Calculated properties

Ti2Ni3Cu3 (R32) / DFT-PBEsol / cell volume (hexagonal axes, Z = 3): 288.9 Å³
Ba2Hg2AsSbF2 (P4mm) / PET-MAD-S 1.6 (machine-learned potential) / cell volume: 199.3 Å³ / number of atoms in the cell: 8
Nb₈MoW (P-1, No. 2) / PET-OMat-S (machine-learned potential) / cell volume: 177.7 Å³ / number of formula units Z: 1
MgTaN₂ (P6₃/mmc, No. 194) / DFT-r2SCAN / cell volume: 82.64 Å³ / number of atoms in the cell: 8
Ge₂Si₇C₃ (Cm, No. 8) / DFT-r2SCAN / cell volume (Z = 2): 361.8 Å³
GeSiO₄ (P6₃mc, No. 186) / r2SCAN+rVV10 / cell volume: 223.8 Å³ / number of formula units Z: 2
Mg₅Ga₅Sn (P-6m2, No. 187) / DFT-r2SCAN / cell volume (Z = 1): 222.6 Å³ / volume per atom: 20.24 Å³
Li₄NbZn₃O₈ (R-3m, No. 166) / DFT-PBEsol / cell volume (hexagonal axes, Z = 3): 450.7 Å³ / volume per atom: 9.390 Å³
Sc5GaS4 (I4/m) / DFT-r2SCAN / cell volume (20 atoms): 367.6 Å³
GaAlP2 (P-4m2) / DFT-PBE / cell volume: 83.45 Å³ / number of formula units Z: 1
Rb₅LiPu₆Cl₃₆ (R3, No. 146) / r2SCAN+U / cell volume (hexagonal axes, Z = 3): 4856 Å³
In₃Al₂P₃Sb₂ (Cm, No. 8) / DFT-r2SCAN / cell volume: 541.5 Å³ / number of formula units Z: 2